Simulation summary

| crystal | space group | case | functional | remark | result |
|---|---|---|---|---|---|
| C15H11N3O3 | Cc | - | r2SCAN+rVV10 | - | stiffness coefficient c44 7.8 GPa; stiffness coefficient c55 13.2 GPa; stiffness coefficient c66 3.7 GPa; stiffness coefficient c15 -17.4 GPa; stiffness coefficient c25 2.2 GPa; stiffness coefficient c35 -5.1 GPa |
| orthorhombic Ag2Ni3(HPO4)(PO4)2 | Ima2, no. 46 | - | r2SCAN+U | - | E_above_hull 42 meV/atom; ρ 4.92 g/cm3 |
| cubic HfTcCoSn | F-43m, no. 216 | - | r²SCAN | - | CIE L* 76; CIE a* 1; b* 7; CIELAB chroma C* 8 |
| ZrNbV2N4 | Pmm2 | - | GGA-PBEsol | without LO-TO splitting | highest phonon wavenumber at q = 0 (without LO–TO splitting) 687 cm^-1 |
| monoclinic AlNbO4 | P2/c, no. 13 | - | GGA-PBEsol | - | electron band mass 1.34 m0 |
| monoclinic Fe2PdO5 | C2/c, no. 15 | - | r2SCAN+U and HSE06 | - | strongest infrared line wavenumber 535 cm^-1; infrared intensity IIR of the strongest IR-active phonon 1015 km/mol; infrared intensity sum 7536 km/mol; highest polar longitudinal optical phonon frequency 750 cm^-1 |
| trigonal SnTiMoS6 | P3m1, no. 156 | on the lattice of SnZrMoS6 | HSE06 | - | computed electronic band gap 0.0 eV |
| monoclinic CaNb2O6 | C2/m, no. 12 | - | r²SCAN | - | electron band mass 1.22 m0 |
| monoclinic Ti7P4(2 0 -1) | C2/m, no. 12 | a half-occupied layer of Ti termination above P | r²SCAN | - | surface energy 1.9 J/m^2 |
| orthorhombic Ti5Pb | Cmmm, no. 65 | - | r²SCAN | - | longest Ti–X distance (X = first-shell neighbor) 3.095 angstrom |
| monoclinic CsKAgSb | P2_1/m, no. 11 | - | HSE06 | - | computed minimum direct energy gap 1.721 eV |
| monoclinic ScP3O9 | Cc, no. 9 | n-type carriers | r2SCAN + SOC | The electrons are so heavy that they may hop rather than move in bands, which the calculation assumes | Seebeck coefficient at 300 K and a carrier concentration of 1e+18 cm⁻³ -702 uV/K; Seebeck coefficient at 300 K and a carrier concentration of 1e+19 cm⁻³ -504 uV/K; Seebeck coefficient at 300 K and a carrier concentration of 1e+20 cm⁻³ -307 uV/K; Seebeck coefficient at 300 K and a carrier concentration of 1e+21 cm⁻³ -122 uV/K |